Computed values

| compound | space group | case | functional | result |
|---|---|---|---|---|
| IrTi3N(121) surface | Imma | - | the study of adsorption in HSE06+D4 (starting from r2SCAN's structures) | E_ads(H) from HSE06+D4 -0.86 eV |
| ZrCu2Rb2S4(001) surface | P42/mcm | slab: large | the study of adsorption in HSE06+D4 (starting from r2SCAN+rVV10's structures) | E_ads(H) from HSE06+D4 1.25 eV |
| Ti3C2N(10-14) surface | P-3m1 | - | the study of adsorption in HSE06+D4 (starting from r2SCAN's structures) | E_ads(H) from HSE06+D4 -0.52 eV; E_ads(Cl) from HSE06+D4 -1.47 eV; difference in adsorption energies ΔE_ads(H) − ΔE_ads(Cl) from D4-corrected HSE06 0.95 eV |
| Hf4C2O(100) surface | C2/m | - | the study of adsorption in HSE06+D4 (starting from r2SCAN's structures) | E_ads(H) from HSE06+D4 -1.61 eV |